Q: What does r²SCAN+rVV10 give for HfNbSe4 (P2/m)?
A: The hafnium 5d density of states at the Fermi energy per eV per hafnium atom is 0.34, the niobium 4d density of states at the Fermi energy per eV per niobium atom is 1.29 and the selenium 4p density of states at the Fermi energy per eV per selenium atom is 0.15.